First-principles data

Cd₃Ga₈ (Immm, no. 71) by DFT-r2SCAN -> unit cell volume (22 atoms) 448.8 Å³, volume per atom 20.40 Å³
SrCd₂Sb₂ (P-3m1, no. 164) by DFT-HSE06 -> unit cell volume (5 atoms) 153.2 Å³, volume per atom 30.64 Å³
Co₂NiGa₃ (P-3m1, no. 164) by DFT-r2SCAN -> unit cell volume (6 atoms) 70.92 Å³
PtPd2Ge4 (R-3m) by SevenNet-l3i5 (machine-learned potential) -> unit cell volume (hexagonal axes, 21 atoms) 375.0 Å³
Ta₄NiAl₁₁ (C222, no. 21) by MACE-MPA-0 (machine-learned potential) -> unit cell volume (Z = 2) 486.9 Å³, volume per atom 15.22 Å³
SrGaAl₂Si (P-3m1, no. 164) by PET-MAD-S 1.6 (machine-learned potential) -> unit cell volume (Z = 2) 232.5 Å³
Cs3B3Te2Se4 (C2/c) by r²SCAN+rVV10 -> unit cell volume 1473 Å³, number of formula units Z 4
bismuth orthoarsenate (BiAsO₄) (I4₁/a, no. 88) by DFT-HSE06 -> unit cell volume (Z = 4) 302.9 Å³